With r2SCAN, we obtain for cesium manganese tribromide in P6₃/mmc, #194 a cell volume (10 atoms) of 331.3 Å³.